DFT results

rhombohedral As2In5NP2 (space group R3m) was studied in r²SCAN, where its unit-cell volume (hexagonal axes) equals 739.9 Å³, its number of formula units Z equals 3 and its volume per atom equals 24.66 Å³. Within HSE03, tetragonal LuZn4 (space group I4/mmm) is found to have a unit-cell volume (Z = 2) of 174.5 Å³. monoclinic Al2As4BIn (space group Pm) was studied in PET-MAD-S 1.6 (machine-learned potential), where its volume of the conventional unit cell (Z = 1) equals 172.3 Å³. rock-salt InN (space group Fm-3m) was studied in LDA, where its unit-cell volume equals 100.0 Å³ and its number of formula units Z equals 4. Within PBEsol, monoclinic Ag2CoSn (space group Pm) is found to have a unit-cell volume of 131.0 Å³ and a number of atoms in the cell of 8. antiperovskite CInTi3 (space group Pm-3m) was studied in r²SCAN, where its unit cell volume (Z = 1) equals 75.80 Å³ and its volume per atom equals 15.16 Å³. MnFe2Pt3 (space group P4/mmm) was studied in PBEsol (remark: not the ground state), where its unit cell volume equals 83.75 Å³ and its number of atoms in the cell equals 6. Within r2SCAN+U, cubic BeFe2O4 (space group Fd-3m) is found to have a cell volume (Z = 8) of 524.2 Å³ and a volume per atom of 9.360 Å³.